DFT results

PBEsol+DMFT gives HfZrTiIn [Pmmm] an electronic specific heat coefficient C_el/T of 9.604 mJ/(mol K²). r2SCAN+rVV10 gives BaPtAgBi2 [P4/nmm] a convex hull distance ΔE_hull of 0.0 meV/atom, a cohesive energy of 3.95 eV per atom, a density of states at the Fermi level of 0.27 per eV per atom, a γ_band of 3.20 mJ/(mol K²), a mass density of 10.45 g/cm^3 and a DFT+SOC formation energy of -0.580 eV per atom.